DFT results

[PBEsol+D3(BJ)] Al2PAs (space group P3m1, #156), +1.2% (0001) biaxial strain: calculated smallest direct gap = 1.696 eV